Simulation summary

[r2SCAN meta-GGA] Sc3PdAl3Sn2 [P-62m]: plasma frequency = 3.12 eV, root-mean-square Fermi velocity = 4.14 ×10⁵ m/s, ρ·λ = 22.2 ×10⁻¹⁶ Ω m², lowest plasma frequency ω_p = 2.50 eV, ħω_p (max) = 3.39 eV, resistivity–mean free path product along the best axis = 18.9 ×10⁻¹⁶ Ω m²